Calculated properties

## yttrium scandium nitride YSc5N6 [C2/m], zirconium on the yttrium site, in the growth that favours it most
r2SCAN with HSE06 band edges results
remark: further charges may be stable; Its formation energy is below zero at every Fermi level, so either the crystal takes up this defect in bulk, or a competing phase that would limit it isn't listed
formation energy with the Fermi level at midgap: -1.17 eV

## NbSe2(0001)/hexagonal Si3N4(10-10)
r2SCAN+rVV10 with HSE06 band edges results
remark: this method failed a lab check: a barrier's change between two metals on one substrate
Ec − EF at the interface: 4.82 eV
EF − Ev at the interface: 0.97 eV

## nickel aluminum silicide NiAl2Si [Pnma]
r2SCAN results
Ni-3d N(EF) per eV per Ni atom: 0.21
Al-3p N(EF) per eV per Al atom: 0.12
Si-3p N(EF) per eV per Si atom: 0.22

## Ba4Ta2O9 [P63/m]
r2SCAN results
specific heat capacity at 300 K: 0.295 J/g·K

## Sr2CuP2O8 [C2/m]
r2SCAN results
electron band mass: 12.00 m₀

## Ca-Ga compound CaGa4 [C2/m], (010) surface, 9.1 Å film
r2SCAN results
theoretical energy band gap: 0.00 eV

## Cs2Cu2PuO6 [C2/m]
r2SCAN+U results
bare plasma frequency ωpl: 0.41 eV
root mean square (RMS) electron velocity on the Fermi surface: 1.82 ×10⁵ m/s
bulk resistivity × electron mean free path: 575 ×10⁻¹⁶ Ω m²
minimum plasma frequency: 0.04 eV
maximum Drude plasma frequency: 0.55 eV
ρλ product along the best axis: 339 ×10⁻¹⁶ Ω m²

## cesium fluorosulfonate [P21/c], (100) surface, O-terminated, with O and CsS beneath, from the bulk band edges
r2SCAN results
conduction band minimum below the vacuum level: 1.10 eV

## potassium manganese indium oxide K2MnIn2O6 [C2/m]
r2SCAN+U results
E above hull: 25 meV/atom
mass density: 4.76 g/cm3

## neodymium magnesium nickel hydride NdMgNi4H7 [F-43m]
HSE06 results
remark: 4f levels left out
theoretical energy band gap: 0.69 eV

## amorphous Ta85Al15 oxide
r2SCAN with HSE06's shift results
remark: a learned potential made the glass
theoretical Eg (Tauc): 4.719 eV
index of refraction (n) for 633 nm light: 2.030

## YNiB2 [Amm2], at 6 GPa
r2SCAN+rVV10+SOC results
cell volume per atom: 13.0 Å³/atom

## Mg-Nb-Co-Ir compound MgNbCoIr [F-43m]
r2SCAN results
highest spin moment in any atom-centred sphere: 1.58 Bohr magnetons

## vanadium manganese nickel phosphide VMn2NiP2 [Pmc21]
r2SCAN results
elastic stiffness C44: 88.7 GPa
elastic stiffness C55: 103 GPa
elastic stiffness C66: 112 GPa

## Ba-La-Ag compound BaLaAg3 [Cmcm]
r2SCAN results
principal component of the electric field gradient at the barium site: 2.78 ×10²¹ V/m²
asymmetry parameter of the electric field gradient at Ba: 0.44
modulus of the barium nuclear quadrupole coupling e²Qq/h: 15.9 MHz
highest NQR transition frequency for Ba: 8.18 MHz
principal component of the electric field gradient at the lanthanum site: -1.05 ×10²¹ V/m²
asymmetry parameter of the electric field gradient at La: 0.05

## Ti-V compound TiV [P21/m]
r2SCAN results
resistivity × MFP, worst axis: 27.4 ×10⁻¹⁶ Ω m²